DFT results

Within r2SCAN shifted to the HSE06 gap, BaSr2TiO5 (Immm) is found to have a direct optical absorption onset E_onset at 1 μm⁻¹ of 4.52 eV, a theoretical onset energy in excess of the band gap E_g of 0.21 eV, a direct optical absorption onset E_onset at 10 μm⁻¹ of 4.79 eV, a direct contribution to the absorption coefficient at 589 nm of 0.00 per μm and a theoretical maximum power conversion efficiency of a 0.5 μm thick solar cell from direct absorption of 0.0 %. BiZr2O2 (I4/mmm) was studied in r2SCAN meta-GGA, where its V_zz(Bi) equals -29.5 ×10²¹ V/m², its EFG asymmetry parameter η at the Bi site equals 0.00, its magnitude of C_Q(Bi) equals 301 MHz, its highest Bi NQR frequency equals 50.2 MHz, its V_zz(Zr) equals -1.47 ×10²¹ V/m² and its EFG asymmetry parameter η at the Zr site equals 0.00. HfTaN2 (Pbcm) was studied in r2SCAN meta-GGA, where its Ta–N nearest-neighbor distance equals 2.19 Å and its Hf–N nearest-neighbor distance equals 2.23 Å. A P atom occupying a S lattice site (P(S)) in InGeS₃ (P-31m, #162) (in the growth limit that most favours this defect) was studied in r2SCAN+rVV10 with HSE06 band edges, where its midgap formation energy equals 1.49 eV. Cs3TaS2Se2 (Fmm2) was studied in r2SCAN meta-GGA, where its electron effective mass m* equals 0.99 m₀. Within r2SCAN with HSE06 band edges, the Zn vacancy (V(Zn)) in Zn₄CdSe₅ (I-4m2, #119) (on the 4e position, fractional coordinates 0, 0, 0.39) (remark: further charges may be stable) is found to have a number of unpaired electrons in the +2 charge state of 0.00, a number of unpaired electrons in the -1 charge state of 1 and a number of unpaired electrons in the -2 charge state of 0.00. Within r2SCAN+rVV10, ScB₂(10−11) (aluminium diboride structure) covered by Li(110) is found to have an ideal work of separation (W_sep) of 1.92 J/m2, a work of adhesion W_ad (at most 2γ_metal) of 1.10 J/m2, a Young–Dupré contact angle of 0 degrees and a vertical distance across the interface of 1.96 Å. The (210) face of Cu₄MgSc₅ (P4/m, #83) was studied in r2SCAN meta-GGA, where its surface energy σ equals 1.45 J/m2. Within DD-RSH-CAM, an Al atom occupying a Zr lattice site (Al(Zr)) in ZrOS (zirconium oxide sulfide) (P2₁3, #198) (remark: further charges may be stable) is found to have a trap level E_t − E_v (-/0) of 0.65 eV and a trap depth E_c − E_t (-/0) of 3.19 eV. The (11-1) face of Cr₅Se₈ (C2/m, #12) (outermost layer Se, subsurface Se, Cr, Cr and 2 Se) was studied in r2SCAN meta-GGA, where its mean in-plane tensile surface stress equals 0.7 N/m. Within rVV10, Hg₂Sn₂STe₂Se (Pm, #6) is found to have a lowest optical phonon frequency at Γ (imaginary shown as negative) of 16.88 1/cm. Within HSE06 hybrid DFT, a Sn atom occupying a Zr lattice site (Sn(Zr)) in Zr₂HfScN (P2/m, #10) (substitution level 1/12) is found to have a ΔE_sub of 0.97 eV.